DFT results

Crystal	Space group	Method	Remark	Result
rhombohedral Sb4Te3	R-3m	r2SCAN meta-GGA	-	volume of the conventional unit cell (hexagonal axes) 696.9 Å³; number of atoms in the cell 21; volume per atom 33.19 Å³
rhombohedral VO	R-3	r2SCAN meta-GGA	-	volume of the conventional unit cell (hexagonal axes) 370.4 Å³; number of formula units Z 18; volume per atom 10.29 Å³
orthorhombic TlIn3PAs3	Amm2	GFN1-xTB (tight binding)	-	volume of the conventional unit cell (Z = 2) 452.9 Å³
hexagonal ordered Ba0.5Sr0.5	P-6m2	DFT (PBEsol)	-	volume of the conventional unit cell (2 atoms) 109.7 Å³; volume per atom 54.85 Å³
CaNbIr2Zn	F222	PBEsol+SOC	-	volume of the conventional unit cell 374.0 Å³; number of formula units Z 4; volume per atom 18.70 Å³
monoclinic Cd4SbAs3Br4	Cm	HSE06+D3(BJ)	doubtful: it relaxed to a cell whose proportions differ from the given one's by over 8%	volume of the conventional unit cell 693.3 Å³; number of atoms in the cell 24
rock-salt ZnS	-	r2SCAN meta-GGA	-	volume of the conventional unit cell 129.8 Å³; number of formula units Z 4
NbFeSb	F-43m	PBE+D3	-	volume of the conventional unit cell 205.0 Å³; number of atoms in the cell 12; volume per atom 17.08 Å³
monoclinic MoReSe4	P21/m	optB88-vdW	-	volume of the conventional unit cell 261.4 Å³; number of atoms in the cell 12
orthorhombic HfZrMo2O8	C222	DFT (PBEsol)	-	volume of the conventional unit cell 320.5 Å³; number of formula units Z 2; volume per atom 13.36 Å³
rhombohedral CaGeTe2O8	R-3m	r2SCAN meta-GGA	-	volume of the conventional unit cell (hexagonal axes) 508.5 Å³; number of atoms in the cell 36; volume per atom 14.13 Å³
monoclinic Sb2SiTe5	C2/c	r²SCAN+rVV10	-	volume of the conventional unit cell 2065 Å³; number of formula units Z 8; volume per atom 32.26 Å³
trigonal Rb2MnFeH6	P-3m1	r2SCAN meta-GGA	-	volume of the conventional unit cell 148.7 Å³; number of formula units Z 1
tetragonal Rb2SeCl4Br2	I4/mmm	PBEsol+D3(BJ)-ATM	-	volume of the conventional unit cell 490.1 Å³; number of formula units Z 2
hexagonal PdAu2Bi3	P63/mcm	r2SCAN meta-GGA	-	volume of the conventional unit cell (12 atoms) 296.2 Å³
trigonal Cd5NiO6	P31m	SevenNet-l3i5 (machine-learned potential)	-	volume of the conventional unit cell (12 atoms) 195.8 Å³; volume per atom 16.31 Å³
rhombohedral TiCuB	R-3m	r²SCAN-L	-	volume of the conventional unit cell (hexagonal axes) 209.8 Å³; number of formula units Z 6
monoclinic BaTi2O5	C2	optPBE-vdW	-	volume of the conventional unit cell 629.5 Å³; number of formula units Z 6; volume per atom 13.11 Å³
Mo7B2	Cmmm	r2SCAN meta-GGA	-	volume of the conventional unit cell (18 atoms) 239.4 Å³
monoclinic Na4NiO4	C2/m	PET-OMat-S (machine-learned potential)	-	volume of the conventional unit cell (Z = 2) 246.9 Å³
triclinic In5Ga2	P-1	r2SCAN meta-GGA	-	volume of the conventional unit cell (Z = 1) 175.4 Å³
Na3Cr(PO4)2	C2/m	r²SCAN+U	-	volume of the conventional unit cell 311.4 Å³; number of atoms in the cell 28
rhombohedral Hf3Te2Se	R32	HISS	-	volume of the conventional unit cell (hexagonal axes) 392.1 Å³; number of formula units Z 3; volume per atom 21.78 Å³
SrCaBi3	C2/c	DFT (PBEsol)	-	volume of the conventional unit cell (Z = 4) 658.5 Å³; volume per atom 32.92 Å³
cubic Cs2ThBr6	Fm-3m	BEEF-vdW	-	volume of the conventional unit cell 1581 Å³; number of atoms in the cell 36
orthorhombic MgSnPbTe3	Imm2	SCAN+rVV10	-	volume of the conventional unit cell 368.3 Å³; number of atoms in the cell 12; volume per atom 30.69 Å³
monoclinic Pd8AgAu	P2/m	DFT (PBEsol)	-	volume of the conventional unit cell 149.8 Å³; number of atoms in the cell 10
hexagonal YRh2	P63/mmc	r2SCAN meta-GGA	-	volume of the conventional unit cell (24 atoms) 421.9 Å³
rhombohedral TiF3	-	LAK	-	volume of the conventional unit cell (hexagonal axes, Z = 6) 328.6 Å³
4H-CdI2	-	PBE+D3	-	volume of the conventional unit cell (Z = 2) 217.2 Å³
monoclinic In3Al2PSb4	Cm	MACE-MPA-0 (machine-learned potential)	-	volume of the conventional unit cell 618.3 Å³; number of atoms in the cell 20; volume per atom 30.91 Å³
orthorhombic IrSb2	Pnnm	r2SCAN meta-GGA	-	volume of the conventional unit cell (6 atoms) 136.1 Å³